Computed values

## Ta4MnCo (I422)
r²SCAN results
volume of the conventional unit cell: 189.6 Å³
number of formula units Z: 2
volume per atom: 15.80 Å³

## Li4Ni3Sn3Nb2O16 (Cm)
r2SCAN+U results
unit cell volume (Z = 2): 618.2 Å³

## Mg2CdZn3Te6 (P3m1)
PET-OMat-S (machine-learned potential) results
cell volume V: 387.3 Å³
number of formula units Z: 1

## Ba2YV3O8 (Pmmm)
r2SCAN+U results
cell volume V (Z = 1): 182.7 Å³